First-principles data

HfSn3S8 (space group Pm, #6), V_S^0 defect (site 4 of 8), 24-atom cell
functional: PBE0-1/3
calculated widest DOS gap near the Fermi level E_F: 1.284 eV
calculated E_LUMO − E_HOMO: 1.284 eV

Hf2MoCd (space group P4/mmm, #123), on the lattice of Hf2MoIn
functional: OFR2
DOS near E_F (about ±0.2 eV): 0.761 states/eV per atom
Fermi velocity averaged over the Fermi surface: 3.718 10⁵ m/s

Ti16Si31P (space group C2, #5)
functional: DFT-r2SCAN
bulk modulus: 149 GPa

NiSnTe4 (space group P2/m)
functional: r2SCAN+rVV10
zz component of the Ni electric-field-gradient tensor in its principal axis system: 1.68 ×10²¹ V/m²
quadrupole asymmetry parameter for nickel: 0.41
abs(C_Q) for Ni: 6.59 MHz
highest nuclear quadrupole resonance frequency of nickel: 3.39 MHz
zz component of the Sn electric-field-gradient tensor in its principal axis system: -3.28 ×10²¹ V/m²
quadrupole asymmetry parameter for tin: 0.42

NiPt (space group I41/amd, #141)
functional: DFT-PBEsol
minority-spin electron-phonon coupling constant λ: 0.33
transport e-ph coupling strength of minority-spin electrons: 0.36

PrN (100)/CaZnF4 (001) junction
functional: r2SCAN+rVV10 with HSE06 band edges
remark: 4f levels left out
VBM of PrN relative to CaZnF4: 5.07 eV
CBM of PrN relative to CaZnF4: -2.33 eV

HfS2 (0001)/SrS2 (001)
functional: r2SCAN+rVV10
interfacial work of separation: 0.193 J/m²
closest atomic contact across the interface: 3.33 Å
interface dipole: 0.159 eV

Ho4Sb3 (space group I-43d, #220)
functional: r2SCAN+rVV10
modulus of rigidity: 35.7 GPa
modulus of elasticity in tension: 92.6 GPa
Poisson's ratio ν: 0.30
mass density: 9.12 g/cm³
incompressibility K: 76.4 GPa
universal anisotropic index: 0.25

Ca4N2S (space group Cmcm)
functional: r2SCAN+rVV10
V/N: 19 Å³ per atom

Lu5Re2O12 (space group C2/m, #12)
functional: r2SCAN shifted to the HSE06 gap
calculated energy difference ΔE (absorption onset minus band gap): 0.03 eV
theoretical maximum power conversion efficiency of a 0.5 μm thick solar cell from direct absorption: 15.5 %

AgZnAsO4 (space group I-4, #82), n-type conduction
functional: r2SCAN+SOC
thermoelectric power (TEP) at 600 K with doping of 1e+18 per cubic centimetre: -452 μV K⁻¹
thermoelectric power (TEP) at 600 K with doping of 1e+19 per cubic centimetre: -258 μV K⁻¹
thermoelectric power (TEP) at 600 K with doping of 1e+20 per cubic centimetre: -96 μV K⁻¹

Cu2GaAlTe4 (space group I-4), Mg on Ga's site, in the growth that favours it most
functional: r2SCAN+rVV10 with HSE06 band edges
formation energy (E_F = E_g/2): -0.06 eV